Simulation summary

We ran r2SCAN+rVV10 on CuGeO3 (C2/m, #12) and found that its C_V at 50 K is 14.0 J/(mol K), its C_V at 100 K is 37.5 J/(mol K), its C_V at 200 K is 71.0 J/(mol K), its C_V at 298 K is 91.0 J/(mol K), its C_V at 600 K is 113.5 J/(mol K) and its C_V at 1000 K is 120.5 J/(mol K).

We ran DFT-r2SCAN on La3ScO6 (lanthanum scandium oxide) (R-3, #148) and found that its C_V at 50 K is 36 J/(mol K), its C_V at 100 K is 98 J/(mol K), its C_V at 200 K is 178 J/(mol K), its C_V at 298 K is 211 J/(mol K), its C_V at 600 K is 238 J/(mol K) and its C_V at 1000 K is 245 J/(mol K).

When Zr(AsO4)F (C2/m, #12) is calculated with DFT-r2SCAN, the C_V at 50 K is 18.2 J/(mol K), the C_V at 100 K is 54.6 J/(mol K), the C_V at 200 K is 103.6 J/(mol K), the C_V at 298 K is 128.1 J/(mol K), the C_V at 600 K is 158.2 J/(mol K) and the C_V at 1000 K is 168.0 J/(mol K).

When Ba3AlP3 (barium aluminum phosphide) (Cmce, #64) is calculated with r2SCAN+rVV10, the C_V at 50 K is 64.4 J/(mol K), the C_V at 100 K is 112.7 J/(mol K), the C_V at 200 K is 151.2 J/(mol K), the C_V at 298 K is 162.4 J/(mol K), the C_V at 600 K is 171.5 J/(mol K) and the C_V at 1000 K is 173.6 J/(mol K).